Computed values

BaPb2IF5 (P4/nmm); DFT-r2SCAN; static permittivity 22
SmAsO4 (I41/a); DFT-r2SCAN; static permittivity 12
CaGa2P2 (P6_3/mmc); r²SCAN+rVV10; static permittivity 16
CaC2-type barium carbide; DFT-PBE; static permittivity 12